Pt₃Ru₃Ta₂ (#47) | r²SCAN | Drude plasma frequency 4.80 eV | v_F,rms 5.72 ×10⁵ m/s | ρ_0λ product 12.9 ×10⁻¹⁶ Ω m² | min. plasma freq. 3.65 eV | plasma frequency along the direction where it is highest 5.51 eV | resistivity × MFP along the best axis 10.2 ×10⁻¹⁶ Ω m²
CuY₈Se₄S₃ (#166) | r²SCAN | Drude plasma frequency 3.13 eV | v_F,rms 3.80 ×10⁵ m/s | ρ_0λ product 22.2 ×10⁻¹⁶ Ω m² | min. plasma freq. 2.95 eV | plasma frequency along the direction where it is highest 3.22 eV | resistivity × MFP along the best axis 20.6 ×10⁻¹⁶ Ω m²
AlAuBa (#198) | r²SCAN | Drude plasma frequency 1.92 eV | v_F,rms 4.30 ×10⁵ m/s | ρ_0λ product 58.7 ×10⁻¹⁶ Ω m²
ordered Mg₂In₁.₅Ga₁.₅ (#220) | r²SCAN | Drude plasma frequency 4.07 eV | v_F,rms 6.56 ×10⁵ m/s | ρ_0λ product 20.4 ×10⁻¹⁶ Ω m²